formula & symmetry & theory & result \\
\hline
HfTe5 & Cmcm & r2SCAN+rVV10 & unit cell volume 807.2 Å³; number of atoms in the cell 24 \\
Fr1 Li2 P1 & Pmmn, #59 & mBEEF & unit cell volume (Z = 2) 205.4 Å³; volume per atom 25.68 Å³ \\